DFT results

With hybrid DFT (HSE06), we obtain for tetragonal Fe₈Li₃ZnGe₄ [#139] (remark: doubtful: the cell isn't fully relaxed; another spin order may be lower) a magnetic moment of 24.42 μB per formula unit. With DFT-PBE, we obtain for cubic MnNi₃C [#221] a net magnetic moment of 5.41 μB/formula unit. Calculations on Ni7Zn2Ga3 [Fmmm] with DFT (r2SCAN) yield a total spin moment of 0.00 μB/formula unit. With DFT (r2SCAN), we obtain for In7AlSb8 [F-43m] a magnetic moment of 0.00 μB/formula unit. With r2SCAN+U+rVV10, we obtain for monoclinic Tl₂MgMnCl₆ [#14] a total moment μ_tot of 0.00 μB per formula unit. With DFT (r2SCAN), we obtain for monoclinic La₂ZnZrO₆ [#14] a total spin moment per formula unit of 0.00 μB. Calculations on orthorhombic U₃Mn₂FeGe₃ [#44] with DFT (r2SCAN) (remark: the magnetic order is undecided) yield a total spin moment per formula unit of 2.74 μB. With DFT (r2SCAN), we obtain for BaCo2Sb2 [I4/mmm] a net moment per formula unit of 2.12 μB. With DFT (r2SCAN), we obtain for monoclinic Na₃Ga(HPO₄)(PO₄)(OH) [#12] a total magnetic moment per formula unit of 0.00 μB. With DFT-PBE, we obtain for cubic V₆Al₁₆Pb₇ [#225] (remark: another spin order may be lower) a magnetic moment of 17.66 μB per formula unit. Calculations on NaMn4O8 [P42/m] with r2SCAN+U (remark: the magnetic order is undecided) yield a magnetic moment of 0.00 μB per formula unit. Calculations on defect-spinel aluminium sulfide with hybrid DFT (HSE06) yield a total moment μ_tot of 0.00 μB per formula unit. With DFT (r2SCAN), we obtain for Nd3Gd(BO3)4 [P1] (remark: 4f moments left out; the magnetic order is undecided) a magnetic moment per formula unit of 7.0 μB. With DFT (r2SCAN), we obtain for orthorhombic BeAl₂SiO₆ [#63] a magnetic moment of 0.00 μB/formula unit. With r2SCAN+rVV10, we obtain for Li3Au2I5 [C2221] a magnetic moment per formula unit of 0.00 μB. With mBEEF, we obtain for tetragonal Ba₂SrRuSe₆ [#87] a total moment μ_tot of 0.00 μB per formula unit. Calculations on RuVCl6 [P31m] with r2SCAN+U+rVV10 yield a magnetic moment per formula unit of 1.00 μB. With r2SCAN+rVV10, we obtain for Na6AlB26N26H6(BH4)3 [P3] a magnetic moment per formula unit of 0.00 μB. Calculations on beta-tellurium trioxide with DFT (r2SCAN) yield a total spin moment per formula unit of 0.00 μB. Calculations on orthorhombic Y₂Fe₂AlSb [#38] with DFT-PBE (remark: another spin order may be lower) yield a total magnetic moment of 2.48 μB per formula unit. Calculations on tetragonal UAg₂Ge₂ [#139] with r2SCAN-L (remark: other calculations of this phase find no net moment) yield a net magnetic moment of 2.85 μB/formula unit. Calculations on rhombohedral SrTeO₃ (strontium tellurite) [#161] with r2SCAN+rVV10 yield a magnetic moment per formula unit of 0.00 μB. Calculations on trigonal La₂PF₂ [#164] with DFT (r2SCAN) yield a net magnetic moment of 0.00 μB/formula unit. With LAK, we obtain for K4BeP2 [R-3m] a net moment of 0.00 μB/formula unit.